Simulation summary

- K4UO2(CO3)3 (C2/c): DFT-r2SCAN EFG Vzz (U) 97.2 ×10²¹ V/m², η of the EFG at U 0.05
- wurtzite gallium(III) antimonide, electron carriers: r2SCAN + spin-orbit coupling (remark: The undoped crystal's own electrons and holes change the coefficient by 10 μV/K or more up to 10¹⁸ per cm³ at 600 K and up to 10¹⁹ at 900 K, and the second set's often at heavier doping and lower temperature too. Those values hang on the gap, and on giving electrons and holes the same relaxation time. r2SCAN usually makes a gap too narrow. HSE06 gives these bands a gap of 0.50 eV) highest power factor normalised by the relaxation time at 300 K 21 ×10¹⁰ W/(m K² s), highest power factor normalised by the relaxation time at 600 K 68 ×10¹⁰ W/(m K² s), highest power factor normalised by the relaxation time at 900 K 130 ×10¹⁰ W/(m K² s)
- AlIn2Pt2PdHf3 (No. 38): DFT-r2SCAN ρλ along the worst axis 365 ×10⁻¹⁶ Ω m²
- Cr2In2O7 (No. 12): r2SCAN+U largest atomic magnetic moment 1.50 μB, saturation magnetisation μ_0M_s 0.00 T, E(lowest non-FM order) − E(FM) -68 meV per magnetic atom
- InScTe3(010) surface (No. 36): r2SCAN+rVV10 valence band maximum below the vacuum level 5.5 eV
- Ni2Ge (dinickel germanide) (No. 194), Ni 2p XPS peak, reference: NiAl, in space group 221: DFT-r2SCAN EB referred to the Fermi level 852.48 eV, chemical shift of the core level -0.32 eV, initial-state BE shift -0.17 eV, final-state contribution to the core-level shift -0.15 eV
- MgTa2Mn (I4/mmm): DFT-r2SCAN largest atomic magnetic moment 3.66 μB, saturation magnetisation μ_0M_s 0.00 T, spin polarization ratio at the Fermi energy (absolute value) 0.00 %
- SnGeTe3 (No. 162), absolute temperature 600 K: r2SCAN+rVV10 median mean free path of heat-carrying phonons 14 nm, median speed of heat-carrying phonons 1.5 km/s, median lifetime of heat-carrying phonons 7.9 ps